DFT results

compound	space group	case	functional	remark	result
Au(111) covered by TmMg(100), fit 2	-	-	r²SCAN+rVV10	-	work of separation 3.83 J/m²; shortest distance across 2.74 Å; contact potential -2.09 eV
ordered BaSrSi0.5Ge0.5	P-4m2, #115	-	r2SCAN	-	energy of formation -0.52 eV per atom
CaRhIrGe2	I-4m2, #119	-	r2SCAN	-	states at the Fermi level 0.25 per eV per atom
V8Ga	I4/mmm	-	r2SCAN	-	shear modulus 49.9 GPa; Young's modulus 135 GPa; Poisson ratio 0.35; density 6.50 g/cm³; universal anisotropy index 0.22
Ba7Cl2F12	P-6, #174	-	r2SCAN	signs depend on the cell's orientation	Pockels coefficient (r11) 0.21 pm/V; Pockels coefficient (r22) 0.13 pm/V
B2 ScIr	Pm-3m	electrons	HSE06 with spin–orbit coupling	-	Seebeck coefficient at 600 K (doping 1e+18 per cm³) 27 μV/K; Seebeck coefficient at 600 K (doping 1e+19 per cm³) 27 μV/K; Seebeck coefficient at 600 K (doping 1e+20 per cm³) 24 μV/K; Seebeck coefficient at 600 K (doping 1e+21 per cm³) -48 μV/K
niobium gallium carbide	R3m, #160	-	vdW-DF2	-	energy of formation -0.46 eV per atom
sanguite (potassium copper trichloride)	-	-	r²SCAN+U	-	largest spin moment within a sphere 0.59 μB; best other order less best altermagnet -0.5 meV per magnetic atom
Zn9Mn3(PO4)8	P-1, #2	-	r²SCAN+U	-	electrons per atom (filled shells, O 2p) 5.2; band centre from the valence band top (filled shells, O 2p) -4.19 eV
RbTbSe2	R-3m, #166	(0001) face, terminated by a half layer of Rb over Se	r²SCAN+rVV10	The ionisation energy lies outside the usual range, so it may be wrong	tensile surface stress averaged over directions 0.0 N/m
lanthanum zinc titanate	P21/c, #14	Zn vacancy defect (Vac_Zn)	r²SCAN with HSE06 band edges	further charges may be stable	zero phonon line (electron capture at charge +2) 3.72 eV
ScAu6Si2	P4/mmm, #123	-	r2SCAN	-	nearest neighbours (Si–Si) 2.24 Å; nearest neighbours (Au–Si) 2.45 Å; nearest neighbours (Au–Au) 2.96 Å; nearest neighbours (Sc–Si) 3.16 Å
1L-MoS2/1L-PbBi2Te4	-	-	r²SCAN+rVV10	-	binding energy 15.4 meV/Å²; spacing 3.48 Å; interface dipole 0.107 eV
Ba3Al5	P63/mmc, #194	-	r2SCAN	-	resistivity times mean free path along worst axis 41.9 ×10⁻¹⁶ Ω m²
LaPd4B	P6/mmm, #191	neutral Pd-on-La antisite (Pd_La) (6-fold site), 36-atom cell, chemical potentials of the pure elements	HSE06	doubtful: it includes the strain energy of another functional's geometry	defect formation energy 4.13 eV
AlBN2	Pm, #6	+2.4% biaxial strain parallel to (100)	DD-PBE0	-	calculated smallest direct gap 5.053 eV